Be2ZnCdS4 (space group Pm), on the lattice of Be2ZnCdSe4 | PBEsol | lowest ω_opt(Γ) (< 0 if imaginary): 71.48 cm^-1 | mean clamped-ion dielectric constant: 5.801 | isotropically averaged refractive index n(λ → ∞): 2.408
Fe3Si (space group Fm-3m), -0.8% uniaxial strain along [001] | r²SCAN | lowest ω_opt(Γ) (< 0 if imaginary): 237.7 cm^-1
Mg3CoO4 (space group I-43m) | r²SCAN+U | atomic volume: 9.4 Å³/atom
Au3GaSi (space group Cmcm) | r²SCAN | ΔEf: 0.02 eV/atom
tin(II) chloride fluoride (space group Pnma, no. 62) | r²SCAN+rVV10 | shortest Sn–F distance: 2.22 Å | shortest Sn–Cl distance: 2.53 Å
Nb4SiC2 (space group Cmcm, no. 63), (130) surface | the study of adsorption in HSE06 (starting from r²SCAN's structures) | HSE06-calculated oxygen adsorption energy ΔE_O: -2.099 eV
AgSc2Y (space group Immm, no. 71) | r²SCAN | wavelength of the reflectance dip: 670 nm | dip reflectance: 49 %
In5IBr4 (space group C2/m, no. 12) | r²SCAN+rVV10 | conduction-band effective mass: 0.36 m₀
BiCuSeO (space group P4/nmm) | HSE06 | calculated min. direct gap: 1.417 eV
CrSnF5 (space group Immm), 119Sn Mössbauer spectrum | r²SCAN | Sn isomer shift relative to CaSnO3 or SnO2: 4.59 mm/s | quadrupole splitting ΔEQ of Sn: 0.60 mm/s | main component Vzz of the EFG tensor at Sn: 6.26 ×10²¹ V/m² | EFG asymmetry parameter η at the Sn site: 0.99
C24H24O2S6 (space group P-1, no. 2) | HSE06 | calculated smallest direct gap: 0.84 eV | calculated Eg^SOC: 0.82 eV
Pb4FeSb6S14 (space group P21/c) | PBE+D3 (remark: D3 may have made this false) | local spin moment on Fe: 2.97 μB